formula	space group	system	method	remark	ΔE_f [eV]
hexagonal-diamond Ge	P63/mmc	neutral H interstitial, 36-atom cell, from the pure elements	PBEsol	-	1.34
HgZn5Se6	Pm	neutral vacant Se site (site 3 of 6), 24-atom simulation cell, with respect to the elemental phases	LDA	doubtful: it includes the strain energy of another functional's geometry	4.25
MgZnO2	R-3m	neutral Mg-on-Zn antisite defect, 64-atom simulation cell, with respect to the elemental phases	PBEsol+D3(BJ)	doubtful: it includes the strain energy of another functional's geometry	-3.05
Cd6Se5Te	R3	neutral Se-on-Cd antisite (site 3 of 4), 24-atom cell, from the pure elements	r2SCAN	doubtful: it includes the strain energy of another functional's geometry	3.21
AlN	F-43m	neutral N interstitial, 54-atom cell, Al-rich	PBE	-	7.78
Ti2AlN MAX phase	-	neutral N-on-Al antisite defect, 32-atom simulation cell, with respect to the elemental phases	LDA	doubtful: it includes the strain energy of another functional's geometry	1.18
GaAl2N3	Cm	neutral vacant Ga site (site 2 of 2), 36-atom simulation cell, with respect to the elemental phases	MACE-MPA-0+D3(BJ) (machine-learned potential)	-	6.81
Sn3SiGe4	P3m1	neutral Ge-on-Si antisite, 32-atom cell, from the pure elements	r2SCAN+rVV10	doubtful: it includes the strain energy of another functional's geometry	-0.19